Calculated properties

Within r2SCAN+U, by a search for non-collinear orders, ZnMn₃O₄ (zinc manganese oxide) (space group P4̄3m, no. 215) is found to have a net moment μ_net with unconstrained spin directions of 0.00 μB per formula unit.
Within r2SCAN shifted to the HSE06 gap, Na3Np2TaN6 (space group C2/m) is found to have a long-wavelength refractive index of 3.63, a high-frequency dielectric constant of 13.1, an index of refraction at 589 nm of 2.62, a Δn(λ → ∞) of 2.146, a birefringence Δn at 589 nm of 0.528 and an energy at which direct absorption first reaches 1 per micrometre of 0.71 eV.
LaAuO3 (space group Pbcm) was studied in r2SCAN, where its modulus of elasticity in shear equals 50.9 GPa, its E-modulus equals 133 GPa, its ν equals 0.31, its ρ_calc equals 8.43 g/cm³, its bulk modulus equals 111 GPa and its universal anisotropy factor A_U equals 0.44.
Within r2SCAN, the Zr-Pd-Cu compound ZrPdCu (space group I4mm, no. 107) is found to have a width of the photon-energy range with hyperbolic dispersion of 0.00 eV and an average interband ε₂ between 800 and 2500 nm of 13.